Calculated properties

KCuZrSe₃ [#65]
functional: a calculation of effective masses (r²SCAN on HSE06's structure, without spin-orbit coupling)
r2SCAN mean effective mass m* of the heavier carrier type: 0.53 mₑ

Li₅Sc₃ [#123]
functional: r2SCAN
mass density: 1.58 g/cm3
cohesive energy (E_coh): 2.43 eV atom⁻¹
N(EF): 0.414 per eV per atom

magnesium chloride [#166], no spin
functional: PBE
mass density: 1.99 g/cm3
cohesive energy (E_coh): 3.36 eV atom⁻¹
observed: MgCl2 (chloromagnesite, R-3m): density = 2.325 g/cm³

Nb2Br5Cl3 [Cm]
functional: r²SCAN+D3(BJ)-ATM
mean atomic volume: 27.8 Å³ per atom

beryllium sulfate [#82]
functional: r2SCAN
mass density: 2.50 g/cm3
E_compound − E_competing phases: -185 meV per atom
cohesive energy (E_coh): 5.00 eV atom⁻¹
observed: density = 2.443 g/cm³ (tetragonal)

Sr₂Re₃O₁₂Cl [#2]
functional: r2SCAN
ΔEf: -2.23 eV atom⁻¹

Li₂H₂SeS [#28]
functional: G0W0 with the Bethe-Salpeter equation (from r²SCAN)
theoretical Eg^opt (G0W0+BSE): 4.92 eV
lowest zero-momentum exciton energy EX (G0W0/BSE): 4.92 eV
theoretical exciton binding energy included in the optical gap: 0.69 eV

CuScTe₂ [#156]
functional: r2SCAN
mass density: 5.82 g/cm3
E_compound − E_competing phases: 32 meV per atom
cohesive energy (E_coh): 4.01 eV atom⁻¹

LiCu₅Si₂ [#38]
functional: r2SCAN
mass density: 6.76 g/cm3
E_compound − E_competing phases: 66 meV per atom
cohesive energy (E_coh): 3.89 eV atom⁻¹
N(EF): 0.26 per eV per atom

BaSiN₂ [#64]
functional: LDA
remark: without LO-TO splitting
ω_max(Γ): 1083 cm-1

CaBeF4 [I41/amd]
functional: r²SCAN+rVV10
mean atomic volume: 11.8 Å³ per atom

GaBPSb [#156]
functional: PET-OMAD-S (machine-learned potential)
mean atomic volume: 18.9 Å³ per atom